DFT results

crystal, symmetry, system, theory, mean linear thermal expansion coefficient from 300 to 1200 K by molecular dynamics with a universal interatomic potential [10⁻⁶/K], difference between the highest and lowest axial thermal expansion coefficients over 300–1200 K from molecular dynamics with a universal machine-learning potential [10⁻⁶/K]
CuYGe, P63/mmc, temperature: 1200, PET-MAD, 11.7, 16.1